Calculated properties

According to DFT-PBE, Mo6Fe4Ni2C (space group Fd-3m) has a cell volume V (104 atoms) of 1306 Å³.
At the DFT (LDA) level, In (space group Cmce) shows a cell volume V of 219.1 Å³, a number of atoms in the cell of 8 and a volume per atom of 27.39 Å³.
According to r2SCAN+U, CrGe2O6 (space group P42/mnm) has a cell volume V of 168.5 Å³ and a number of formula units Z of 2.
According to PET-OMAD-S+D3(BJ) (machine-learned potential), ordered Mg0.5Cd0.5S0.5Se0.5 (space group Pmc21) has a cell volume V (8 atoms) of 196.1 Å³.
At the DFT-PBEsol level, CsCdCl2Br (space group P4/mmm) shows a cell volume V of 149.2 Å³ and a number of atoms in the cell of 5.
According to BLYP, L12 Pt3Ag has a cell volume V of 68.17 Å³ and a number of atoms in the cell of 4.
At the DFT-r2SCAN level, FeCoAl2 (space group Fm-3m) shows a cell volume V of 181.8 Å³ and a number of formula units Z of 4.
According to DFT-HSE06, Ga2GeSe (space group I-42d) has a cell volume V (16 atoms) of 384.3 Å³.
At the DFT-r2SCAN level, Mg2Hg2Se2TeS (space group Pm) shows a cell volume V of 227.7 Å³ and a number of formula units Z of 1.
According to DFT-PBE, Cs2Ni3Se4 (space group Fmmm) has a cell volume V (36 atoms) of 1027 Å³ and a volume per atom of 28.53 Å³.
At the SevenNet-l3i5+D3(BJ) (machine-learned potential) level, HfO2 (space group P3221) (remark: doubtful) shows a cell volume V of 223.0 Å³ and a number of formula units Z of 3.
At the OFR2 level, B2 PdCu (space group Pm-3m) shows a cell volume V of 26.06 Å³ and a number of atoms in the cell of 2.
According to PBE+D3(BJ), SnSSe (space group P63mc) has a cell volume V of 136.8 Å³ and a number of atoms in the cell of 6.
According to DFT-PBEsol, Mo2TaNb3Al2C6 (space group Pm) has a cell volume V of 160.6 Å³ and a number of formula units Z of 1.
At the DFT-PBEsol level, ScInAlN3 (space group Cm) shows a cell volume V (24 atoms) of 316.8 Å³.
According to DFT-r2SCAN, CrMnAlB2 (space group Amm2) has a cell volume V (Z = 2) of 93.90 Å³.